At the HSE06+D3 level, trigonal Cl6Li2Te [P-31m] shows a cell volume (Z = 1) of 215.9 Å³ and a volume per atom of 23.99 Å³.
At the r²SCAN level, hexagonal BaPb2Rh3 [P6/mmm] shows a cell volume of 133.6 Å³ and a number of atoms in the cell of 6.
According to GGA-PBEsol, monoclinic NiSi4Zr [P2/c] has a cell volume V (12 atoms) of 172.6 Å³.
At the r2SCAN+U level, orthorhombic FFeO [Pmc21] shows a cell volume V (12 atoms) of 131.9 Å³.
At the r²SCAN level, orthorhombic Nb12Sn3V [Pmmm] shows a unit cell volume (16 atoms) of 292.5 Å³ and a volume per atom of 18.28 Å³.
According to r²SCAN, monoclinic In2O3 [C2/m] has a unit cell volume (Z = 6) of 367.3 Å³.
At the GGA-PBEsol level, monoclinic Ca2MnO6Sb [C2/m] (remark: not the ground state) shows a volume of the unit cell of 234.7 Å³ and a number of formula units Z of 2.
According to r²SCAN, trigonal LiNb2O4 [P-3m1] has a unit cell volume of 76.37 Å³ and a number of atoms in the cell of 7.